Task: estimate the r2SCAN+rVV10 result for the SrSn$_{2}$Se$_{3}$ (001) surface (space group No. 71) (top layer SnSe, then SrSe, from the bulk band edges).
Answer: surface ionization energy 5.23 eV

Q: What does r²SCAN give for the BaTiO$_{3}$ (001) surface (space group No. 12) (18.1 Å thick film)?
A: The surface ionization energy is 6.33 eV.

Q: What does r²SCAN give for the 6H-perovskite Ba$_{3}$CaRu$_{2}$O$_{9}$ (10-10) surface (top layer 2 Ba (out of Ba$_{2}$Ru$_{2}$), then 2 O, 2 O, 2 Ru (out of Ba$_{2}$Ru$_{2}$) and 4 O, from the bulk band edges)?
A: The surface ionization energy is 3.54 eV.

Q: What does r²SCAN give for the zircon-type TmVO$_{4}$ (100) surface (top layer O, then TmVO$_{2}$, from the bulk band edges) (remark: 4f levels left out)?
A: The surface ionization energy is 8.07 eV.

Task: estimate the r²SCAN result for the BiSbO$_{4}$ (001) surface (space group No. 2).
Answer: surface ionization energy 5.84 eV

Q: What does r2SCAN+U give for the MnAlCrO$_{4}$ spinel (110) surface (space group No. 74) (top layer half a layer of Mn, then 2 O, from the bulk band edges)?
A: The surface ionization energy is 4.87 eV.

Task: estimate the r2SCAN+rVV10 result for the ordered CdTe$_{0.25}$Se$_{0.75}$ (10-116) surface (space group No. 160) (top layer Cd$_{4}$TeSe$_{3}$, then Cd$_{4}$TeSe$_{3}$, from the bulk band edges).
Answer: surface ionization energy 5.38 eV

Q: What does TASK give for a 2D sheet of ordered MoS$_{0.5}$Se$_{1.5}$ (space group No. 26) (2 ML) (remark: doubtful)?
A: The surface ionization energy is 5.62 eV.

Task: estimate the PBEsol result for the In$_{2}$NAs (110) surface (space group No. 26) (6.7 Å thick film).
Answer: surface ionization energy 5.13 eV

Q: What does HSE03 give for a 2D sheet of CdI$_{2}$ (space group No. 164) (2 ML)?
A: The surface ionization energy is 6.87 eV.

Task: estimate the HSE06 result for the (110) surface of Cu2MgSiTe3S (space group Cm) (ending in half a plane of Mg over Te, from the bulk band edges).
Answer: surface ionization energy 5.79 eV

Task: estimate the HSE06 result for the HP2-SiS$_{2}$ (10-1) surface (top layer Si, then 4 S, from the bulk band edges).
Answer: surface ionization energy 7.67 eV

Task: estimate the HSE06+D3(BJ) result for a sheet of HfSTe (space group P3m1) (2 layers).
Answer: surface ionization energy 4.95 eV

Q: What does HSE06 give for the (110) face of kusachiite (Bi$_{2}$CuO$_{4}$) (top layer half a layer of Bi, then 2 O, from the bulk band edges)?
A: The surface ionization energy is 4.76 eV.

Q: What does r²SCAN give for the huntite-type YSc$_{3}$(BO$_{3}$)$_{4}$ (11-23) surface (top layer O, then half a layer of B, Y, O (out of 3 O), O, O, half a layer of Sc, B, O, 2 O, half a layer of O and Sc, from the bulk band edges)?
A: The surface ionization energy is 7.14 eV.

Q: What does r²SCAN give for the ordered CuGaTe$_{0.5}$Se$_{1.5}$ (11-1) surface (space group No. 5) (top layer Cu, then GaSe$_{2}$, from the bulk band edges)?
A: The surface ionization energy is 4.97 eV.

Task: estimate the r2SCAN+rVV10 result for the Cu$_{2}$CdSnTe$_{4}$ (001) surface (space group No. 121).
Answer: surface ionization energy 4.84 eV

Task: estimate the r²SCAN result for the TlHfS$_{2}$Cl (100) surface (space group No. 11) (16.0 Å thick film).
Answer: surface ionization energy 5.91 eV

Q: What does HISS give for the point defect Al$_{\mathrm{B}}$ in a sheet of AgBSe$_{2}$ (1 out of 8) (remark: doubtful)?
A: The ionization energy is 6.45 eV.

Task: estimate the r2SCAN+rVV10 result for the (010) face of claudetite (As$_{2}$O$_{3}$) (space group No. 14).
Answer: surface ionization energy 6.27 eV

Q: What does r2SCAN+rVV10 give for the (103) surface of BiInS3 (space group Pnma) (ending in BiS over S, 3 S, InS and BiIn, from the bulk band edges)?
A: The surface ionization energy is 5.62 eV.

Task: estimate the PBEsol result for the (001) surface of SrTlO2Br (space group P21/m) (16.4 Å film).
Answer: surface ionization energy 5.28 eV

Task: estimate the HSE06 result for the ordered CuIn$_{0.5}$Al$_{0.5}$Se$_{1.5}$S$_{0.5}$ (01-1) surface (space group No. 1) (top layer Cu, then S, from the bulk band edges).
Answer: surface ionization energy 5.79 eV

Task: estimate the HSE06 result for a neutral Pb-on-Br antisite (next to 3 Pb) in a sheet of CaPb2Br6 (27-atom cell) (remark: doubtful).
Answer: ionization energy 5.62 eV

Q: What does r2SCAN+rVV10 give for the (010) surface of osarsite (OsAsS) (space group P21/c)?
A: The surface ionization energy is 5.14 eV.

Task: estimate the PBEsol result for the PbHfO$_{3}$ (010) surface (space group No. 11) (6.9 Å thick film).
Answer: surface ionization energy 5.56 eV

Task: estimate the r2SCAN+rVV10 result for the ScInTe$_{2}$ (0001) surface (space group No. 166).
Answer: surface ionization energy 3.61 eV

Task: estimate the r2SCAN+rVV10 result for the Ga$_{3}$N$_{2}$O$_{2}$F$_{11}$ (011) surface (space group No. 14).
Answer: surface ionization energy 8.63 eV

Task: estimate the r²SCAN result for the beta-Ge$_{3}$N$_{4}$ (11-20) surface (space group No. 176) (top layer half a layer of N, then Ge, from the bulk band edges).
Answer: surface ionization energy 6.39 eV

Q: What does r2SCAN+D4 give for the Ba$_{2}$SrS$_{3}$ (100) surface (space group No. 71) (11.0 Å thick film)?
A: The surface ionization energy is 3.94 eV.

Task: estimate the SCAN result for the MgPbSSe (11-20) surface (space group No. 187) (8.0 Å thick film).
Answer: surface ionization energy 5.41 eV

Q: What does r²SCAN give for the TmWO$_{4}$Cl (111) surface (space group No. 2) (top layer Tm, then O, from the bulk band edges) (remark: 4f levels left out)?
A: The surface ionization energy is 6.97 eV.